{"compound": "a-Co28Fe62Zr10", "method": "r2SCAN meta-GGA", "remark": "a learned potential made the glass", "density (d) [g/cm^3]": 7.845, "formation energy E_f [eV per atom]": 0.027}
{"compound": "PtNi2CuRu4", "space_group": "P4mm", "method": "r2SCAN meta-GGA", "theoretical density [g/cm^3]": 12.65, "average nearest-neighbor distance [angstrom]": 2.578, "lattice parameter a [angstrom]": 2.632, "unit cell dimension c [angstrom]": 14.78, "mean first-shell distance at the Ru site [angstrom]": 2.750}
{"compound": "Sr6La2Al5Ta3O24", "space_group": "R-3m, #166", "method": "r2SCAN meta-GGA", "theoretical density [g/cm^3]": 6.69}
{"compound": "Ta2VBi", "space_group": "P42/mmc, #131", "method": "r²SCAN+rVV10", "theoretical density [g/cm^3]": 14.30, "energy relative to competing phases [meV atom⁻¹]": 249, "E_coh per atom [eV per atom]": 5.84, "DOS at the Fermi level [per eV per atom]": 0.29}
{"compound": "melt-quenched amorphous Ge25S29Se46", "method": "r²SCAN+rVV10", "remark": "a learned potential made the glass", "mass per unit volume [g/cm^3]": 3.54}
{"compound": "Sc2Pt4ZnCd", "space_group": "Cmmm, #65", "method": "r2SCAN meta-GGA", "theoretical density [g/cm^3]": 13.33, "average nearest-neighbor distance [angstrom]": 2.797, "lattice parameter a [angstrom]": 5.876, "length of lattice vector b [angstrom]": 7.544, "unit cell dimension c [angstrom]": 5.890, "mean Zn–neighbor distance (12 nearest neighbors) [angstrom]": 2.838}
{"compound": "melt-quenched amorphous Al0.82Hf0.18O1.59", "method": "r²SCAN+rVV10", "remark": "a learned potential made the glass", "density (d) [g/cm^3]": 4.641, "Young's modulus [GPa]": 166.442, "mean cationic coordination number ⟨CN⟩": 4.957, "mean nearest-neighbour bond distance [angstrom]": 1.882, "formation energy E_f [eV per atom]": -3.326}
{"compound": "La2Au4GaSn3", "space_group": "P-4m2, #115", "method": "r2SCAN meta-GGA", "theoretical density [g/cm^3]": 10.5}
{"compound": "Sr3NiPd8", "space_group": "P-6m2, #187", "method": "DFT (PBEsol)", "theoretical density [g/cm^3]": 8.81, "energy relative to competing phases [meV atom⁻¹]": 33, "DOS at the Fermi level [per eV per atom]": 0.74}
{"compound": "Co3Ge4", "space_group": "C2/m, #12", "method": "r2SCAN meta-GGA", "theoretical density [g/cm^3]": 7.90, "energy relative to competing phases [meV atom⁻¹]": 76, "E_coh per atom [eV per atom]": 4.24, "DOS at the Fermi level [per eV per atom]": 0.52}
{"compound": "ordered AlSb0.5As0.5", "space_group": "Pmm2, #25", "system": "without spin polarization", "method": "r²SCAN+rVV10", "theoretical density [g/cm^3]": 4.03, "E_coh per atom [eV per atom]": 3.73}
{"compound": "In2Ga2V2O11", "space_group": "P321, #150", "method": "r²SCAN+rVV10", "theoretical density [g/cm^3]": 5.01, "energy relative to competing phases [meV atom⁻¹]": 114, "E_coh per atom [eV per atom]": 5.24}
{"compound": "double perovskite barium nickel tungstate", "method": "r²SCAN+U", "theoretical density [g/cm^3]": 7.70, "energy relative to competing phases [meV atom⁻¹]": -31}
{"compound": "Mg3Mo2O9", "space_group": "P21/m, #11", "method": "r2SCAN meta-GGA", "theoretical density [g/cm^3]": 3.28, "energy relative to competing phases [meV atom⁻¹]": 22, "E_coh per atom [eV per atom]": 5.54}
{"compound": "NaMgB13C", "space_group": "Ima2, #46", "method": "r²SCAN+rVV10", "theoretical density [g/cm^3]": 2.65, "energy relative to competing phases [meV atom⁻¹]": -17, "E_coh per atom [eV per atom]": 5.97}
{"compound": "Li2Mg2Sb2H", "space_group": "P-42m, #111", "system": "without spin polarization", "method": "r²SCAN+rVV10", "theoretical density [g/cm^3]": 3.47, "E_coh per atom [eV per atom]": 2.67}
{"compound": "melt-quenched amorphous As28Ge35Se37", "method": "r²SCAN+rVV10", "remark": "a learned potential made the glass", "mass per unit volume [g/cm^3]": 4.76}
{"compound": "Ga3AlN4", "space_group": "Pmn21", "method": "r2SCAN meta-GGA", "theoretical density [g/cm^3]": 5.45, "energy relative to competing phases [meV atom⁻¹]": 2, "E_coh per atom [eV per atom]": 4.80}
{"compound": "Li2ScHfN3", "space_group": "R3m", "method": "r2SCAN meta-GGA", "theoretical density [g/cm^3]": 6.39, "energy relative to competing phases [meV atom⁻¹]": 23, "E_coh per atom [eV per atom]": 5.57}
{"compound": "Sc6FeCu5", "space_group": "Immm", "method": "r2SCAN meta-GGA", "theoretical density [g/cm^3]": 5.31}
{"compound": "Si3O6Br", "space_group": "C2/m, #12", "method": "r2SCAN meta-GGA", "theoretical density [g/cm^3]": 2.19, "energy relative to competing phases [meV atom⁻¹]": 28, "E_coh per atom [eV per atom]": 5.93}
{"compound": "Ce3Mn4Ge4", "space_group": "Immm, #71", "method": "r2SCAN meta-GGA", "theoretical density [g/cm^3]": 6.96, "energy relative to competing phases [meV atom⁻¹]": 26, "E_coh per atom [eV per atom]": 4.27, "DOS at the Fermi level [per eV per atom]": 0.58}
{"compound": "indium antimonide", "space_group": "Pnnm, #58", "method": "r²SCAN+rVV10", "theoretical density [g/cm^3]": 5.85, "E_coh per atom [eV per atom]": 2.86, "experimental value": "InSb (F-43m): density 5.79 g/cm³ (single crystal, 298 K); InSb (zincblende, F-43m): cohesive energy 2.8 eV per atom"}
{"compound": "AgSnGaF6", "space_group": "P3, #143", "method": "rev-vdW-DF2", "theoretical density [g/cm^3]": 5.537, "average nearest-neighbor distance [angstrom]": 2.047, "lattice parameter a [angstrom]": 5.641, "unit cell dimension c [angstrom]": 4.464, "avg. NN distance at the Ag site (9 neighbors) [angstrom]": 2.728}
{"compound": "LiBiMg4Te3", "space_group": "R3m, #160", "method": "r²SCAN+rVV10", "theoretical density [g/cm^3]": 4.13, "energy relative to competing phases [meV atom⁻¹]": 53, "E_coh per atom [eV per atom]": 2.90}
{"compound": "Ba2SnMo2N4", "space_group": "P-1", "method": "r2SCAN meta-GGA", "theoretical density [g/cm^3]": 5.78, "energy relative to competing phases [meV atom⁻¹]": 89, "E_coh per atom [eV per atom]": 4.93, "DOS at the Fermi level [per eV per atom]": 0.23}
{"compound": "CsAsSe2", "space_group": "P21/c", "method": "r²SCAN+rVV10", "theoretical density [g/cm^3]": 4.54, "energy relative to competing phases [meV atom⁻¹]": -11, "E_coh per atom [eV per atom]": 3.07}
{"compound": "a-Zr0.5Cu0.5", "method": "r2SCAN meta-GGA", "remark": "a learned potential made the glass", "mass per unit volume [g/cm^3]": 7.39}
{"compound": "C2H4Sb4", "space_group": "P21/c", "method": "r²SCAN+D3(BJ)", "theoretical density [g/cm^3]": 4.766, "average nearest-neighbor distance [angstrom]": 1.902, "length of lattice vector b [angstrom]": 16.48, "unit cell dimension c [angstrom]": 12.31, "interaxial angle β in the conventional cell [deg]": 101.9, "mean first-shell distance at the Sb site [angstrom]": 2.039}
{"compound": "Ba2NiPtO6", "space_group": "P3m1, #156", "method": "DFT (PBEsol)", "theoretical density [g/cm^3]": 7.354, "average nearest-neighbor distance [angstrom]": 2.083, "lattice parameter a [angstrom]": 5.624, "unit cell dimension c [angstrom]": 5.146, "mean Ni–neighbor distance (6 nearest neighbors) [angstrom]": 1.888, "mean Pt–neighbor distance (6 nearest neighbors) [angstrom]": 2.015}
{"compound": "CuSnOF7", "space_group": "P-1, #2", "method": "r²SCAN+rVV10", "theoretical density [g/cm^3]": 4.39, "energy relative to competing phases [meV atom⁻¹]": 33, "E_coh per atom [eV per atom]": 3.65}
{"compound": "Pd5SnAs2", "space_group": "Immm, #71", "method": "DFT (PBEsol)", "theoretical density [g/cm^3]": 10.03, "average nearest-neighbor distance [angstrom]": 2.510, "lattice parameter a [angstrom]": 3.876, "length of lattice vector b [angstrom]": 5.695, "unit cell dimension c [angstrom]": 12.02, "mean Pd–neighbor distance (9 nearest neighbors) [angstrom]": 2.750}